Formula & Space group & Method & Result \\
\hline
NiRu$_2$Rh$_2$ & C2/c & DFT-r2SCAN & mean Bader charge (Ni) 0.13 e; mean Bader charge (Ru) 0.10 e; mean Bader charge (Rh) -0.17 e \\
Ba2GeF8 & C2/m & DFT-r2SCAN & mean Bader charge (Ba) 1.76 e; mean Bader charge (Ge) 2.81 e; mean Bader charge (F) -0.79 e \\
NpNiAsN & P4/nmm & DFT-r2SCAN & mean Bader charge (Np) 2.02 e; mean Bader charge (Ni) 0.02 e; mean Bader charge (As) -0.59 e; mean Bader charge (N) -1.45 e \\
Mn$_2$ZnC & R3m & DFT-r2SCAN & mean Bader charge (Mn) 0.79 e; mean Bader charge (Zn) -0.21 e; mean Bader charge (C) -1.38 e \\
Y2RhAuIn4 & Amm2 & DFT-r2SCAN & mean Bader charge (Y) 1.67 e; mean Bader charge (Rh) -1.35 e; mean Bader charge (Au) -1.53 e; mean Bader charge (In) -0.12 e \\
MnGa$_2$Se$_3$S & P1 & DFT-r2SCAN & mean Bader charge (Mn) 1.16 e; mean Bader charge (Ga) 1.14 e; mean Bader charge (Se) -0.82 e; mean Bader charge (S) -0.98 e \\
FrAsBrF3 & C2/m & DFT-r2SCAN & mean Bader charge (Fr) 0.93 e; mean Bader charge (As) 1.95 e; mean Bader charge (Br) -0.71 e; mean Bader charge (F) -0.73 e \\
La$_2$Pd$_4$AlSn$_3$ & P$\bar{4}$m2 & DFT-r2SCAN & mean Bader charge (La) 1.59 e; mean Bader charge (Pd) -1.18 e; mean Bader charge (Al) 1.25 e; mean Bader charge (Sn) 0.10 e \\
Ag$_6$TcF$_{12}$ & R$\bar{3}$ & DFT-r2SCAN & mean Bader charge (Ag) 0.97 e; mean Bader charge (Tc) 2.43 e; mean Bader charge (F) -0.69 e \\
Hf2Ta5Fe6 & R-3m & DFT-r2SCAN & mean Bader charge (Hf) 1.20 e; mean Bader charge (Ta) 0.32 e; mean Bader charge (Fe) -0.66 e \\
Sc$_3$RhO$_6$ & R$\bar{3}$ & DFT-r2SCAN & mean Bader charge (Sc) 2.10 e; mean Bader charge (Rh) 1.34 e; mean Bader charge (O) -1.27 e \\
Ca$_4$Au$_3$Bi & I4/mmm & DFT-r2SCAN & mean Bader charge (Ca) 1.39 e; mean Bader charge (Au) -1.37 e; mean Bader charge (Bi) -1.46 e \\
KCuThS$_3$ & Cmcm & DFT-r2SCAN & mean Bader charge (K) 0.84 e; mean Bader charge (Cu) 0.42 e; mean Bader charge (Th) 2.33 e; mean Bader charge (S) -1.20 e \\
Hf4NiSi & I422 & DFT-r2SCAN & mean Bader charge (Hf) 0.83 e; mean Bader charge (Ni) -1.48 e; mean Bader charge (Si) -1.82 e \\
Ca7Sb3N2 & Cmmm & DFT-r2SCAN & mean Bader charge (Ca) 1.38 e; mean Bader charge (Sb) -1.89 e; mean Bader charge (N) -2.01 e \\
Nb$_6$GeSb & Pm$\bar{3}$ & DFT-r2SCAN & mean Bader charge (Nb) 0.38 e; mean Bader charge (Ge) -1.13 e; mean Bader charge (Sb) -1.18 e \\
CaMgSn & Pnma & DFT-r2SCAN & mean Bader charge (Ca) 1.37 e; mean Bader charge (Mg) 1.44 e; mean Bader charge (Sn) -2.80 e \\
La$_3$Hg$_2$ & I4/mmm & DFT-r2SCAN & mean Bader charge (La) 0.95 e; mean Bader charge (Hg) -1.41 e \\
La$_2$RuIrIn$_4$ & Amm2 & DFT-r2SCAN & mean Bader charge (La) 1.35 e; mean Bader charge (Ru) -1.08 e; mean Bader charge (Ir) -1.54 e; mean Bader charge (In) -0.02 e \\
WNi$_2$Rh$_2$ & C2/m & DFT-r2SCAN & mean Bader charge (W) 0.98 e; mean Bader charge (Ni) -0.07 e; mean Bader charge (Rh) -0.42 e \\
Mg$_{16}$Al$_{12}$Ge & Cm & DFT-r2SCAN & mean Bader charge (Mg) 1.39 e; mean Bader charge (Al) -1.67 e; mean Bader charge (Ge) -2.16 e \\
Fr$_2$CrCl$_5$·4H$_2$O & C2/c & r²SCAN+U & mean Bader charge (Fr) 0.89 e; mean Bader charge (Cr) 1.87 e; mean Bader charge (O) -1.23 e; mean Bader charge (H) 0.63 e; mean Bader charge (Cl) -0.75 e \\
Rb8Sb2Se & Immm & r²SCAN+rVV10 & mean Bader charge (Rb) 0.70 e; mean Bader charge (Sb) -2.01 e; mean Bader charge (Se) -1.55 e \\
MgRhIn4 & I4/mcm & DFT-r2SCAN & mean Bader charge (Mg) 1.55 e; mean Bader charge (Rh) -1.40 e; mean Bader charge (In) -0.04 e \\
skutterudite Ru4NdSb12 & - & DFT-r2SCAN & mean Bader charge (Nd) 1.63 e; mean Bader charge (Ru) -0.54 e; mean Bader charge (Sb) 0.04 e \\
La$_6$PdSe$_5$ & C2/m & r²SCAN+rVV10 & mean Bader charge (La) 1.55 e; mean Bader charge (Pd) -1.82 e; mean Bader charge (Se) -1.49 e \\
Ba5SrZn4 & P4/mmm & DFT-r2SCAN & mean Bader charge (Ba) 0.96 e; mean Bader charge (Sr) -0.17 e; mean Bader charge (Zn) -1.16 e \\
AgNiF$_6$ & R$\bar{3}$ & r²SCAN+U & mean Bader charge (Ag) 1.60 e; mean Bader charge (Ni) 1.76 e; mean Bader charge (F) -0.56 e \\
K$_2$NiTeO$_6$ & R3 & r²SCAN+U & mean Bader charge (K) 0.86 e; mean Bader charge (Ni) 1.55 e; mean Bader charge (Te) 3.36 e; mean Bader charge (O) -1.11 e \\
LuNi5Sn & Pnma & DFT-r2SCAN & mean Bader charge (Lu) 1.65 e; mean Bader charge (Ni) -0.37 e; mean Bader charge (Sn) 0.19 e \\
Ba$_3$Zn$_2$Al$_4$ & P$\bar{6}$m2 & DFT-r2SCAN & mean Bader charge (Ba) 1.20 e; mean Bader charge (Zn) -0.82 e; mean Bader charge (Al) -0.49 e \\
PbAs2O4 & P21/c & DFT-r2SCAN & mean Bader charge (Pb) 1.41 e; mean Bader charge (As) 1.77 e; mean Bader charge (O) -1.24 e \\